{"compound": "AlNb₄Ti₅", "space_group": "P4/mmm, tetragonal", "method": "PBEsol+DMFT", "linear specific heat coefficient γ [mJ/(mol K²)]": 51.95}
{"compound": "Ru₇Zr₄As₆", "space_group": "Im-3m, cubic", "method": "r2SCAN", "energy above the convex hull [meV atom⁻¹]": 0.0, "cohesive energy per atom [eV per atom]": 5.72, "density of states at the Fermi level [per eV per atom]": 0.48, "γ_bare [mJ/(mol K²)]": 19.2, "density ρ [g/cm3]": 9.39}
{"compound": "AgZn4", "space_group": "Immm", "method": "r2SCAN", "energy above the convex hull [meV atom⁻¹]": 37, "cohesive energy per atom [eV per atom]": 1.75, "density of states at the Fermi level [per eV per atom]": 0.24, "γ_bare [mJ/(mol K²)]": 2.80, "density ρ [g/cm3]": 8.29}
{"compound": "Mg₃SrGe₂", "space_group": "Pn-3m, cubic", "method": "r2SCAN", "mean coefficient of linear thermal expansion at room temperature [ppm/°C]": 19.94, "mode-averaged Grüneisen parameter at room temperature": 1.709, "isobaric heat capacity Cp at room temperature [J/(mol K)]": 147.36, "298.15 K entropy [J/(mol K)]": 223.08}
{"compound": "AuSb", "space_group": "Fm-3m, cubic", "method": "r2SCAN", "energy above the convex hull [meV atom⁻¹]": 27, "cohesive energy per atom [eV per atom]": 3.00, "density of states at the Fermi level [per eV per atom]": 0.47, "γ_bare [mJ/(mol K²)]": 2.20, "density ρ [g/cm3]": 11.43, "SOC-corrected formation energy [eV per atom]": -0.020}
{"compound": "Zr13Zn2", "space_group": "P-1", "method": "r2SCAN", "energy above the convex hull [meV atom⁻¹]": 47, "cohesive energy per atom [eV per atom]": 5.17, "density of states at the Fermi level [per eV per atom]": 0.84, "γ_bare [mJ/(mol K²)]": 29.6, "density ρ [g/cm3]": 6.61}
{"compound": "Th₄LaSe₅", "space_group": "C2/m, monoclinic", "method": "r2SCAN+rVV10", "energy above the convex hull [meV atom⁻¹]": 10, "cohesive energy per atom [eV per atom]": 6.16, "density of states at the Fermi level [per eV per atom]": 0.65, "γ_bare [mJ/(mol K²)]": 15.3, "density ρ [g/cm3]": 9.22, "SOC-corrected formation energy [eV per atom]": -1.831}
{"compound": "Al₃Sc₅Ca", "space_group": "P6₃/mcm, hexagonal", "method": "r2SCAN", "energy above the convex hull [meV atom⁻¹]": 59, "cohesive energy per atom [eV per atom]": 3.96, "density of states at the Fermi level [per eV per atom]": 0.73, "γ_bare [mJ/(mol K²)]": 15.57, "density ρ [g/cm3]": 2.86}
{"compound": "BeLiAs", "space_group": "P4/nmm, tetragonal", "method": "a learned potential, harmonic, on a structure that the potential relaxed and DFT didn't", "upper edge divided by lower edge of the lowest-frequency gap in the phonon spectrum computed with a machine-learning force field (1 without a gap)": 1.05, "EZP (ML potential) [meV atom⁻¹]": 53.4, "S_vib (298 K, MLIP) [J/(mol K)]": 66.6}
{"compound": "Zr5ReOs4", "space_group": "R-3m", "method": "r2SCAN, quasi-harmonic to first order, at constant pressure, with the electrons' part, if any", "constant-pressure heat capacity Cp at room temperature computed with the r2SCAN functional [J/(mol K)]": 239}
{"compound": "β-AlCuCl₄", "method": "r2SCAN+rVV10", "S_vib at 50 K [J/(mol K)]": 35.4, "S_vib at 100 K [J/(mol K)]": 84.6, "S_vib at 200 K [J/(mol K)]": 158.4, "S_vib at 298 K [J/(mol K)]": 209.4, "S_vib at 600 K [J/(mol K)]": 308.4, "S_vib at 1000 K [J/(mol K)]": 383.4}
{"compound": "V₂TiO₇", "space_group": "Pa-3, cubic", "method": "r2SCAN", "isochoric heat capacity CV at T = 50 K [J/(mol K)]": 33, "isochoric heat capacity CV at T = 100 K [J/(mol K)]": 82, "isochoric heat capacity CV at T = 200 K [J/(mol K)]": 148, "isochoric heat capacity CV at T = 298 K [J/(mol K)]": 183, "isochoric heat capacity CV at T = 600 K [J/(mol K)]": 225, "isochoric heat capacity CV at T = 1000 K [J/(mol K)]": 240}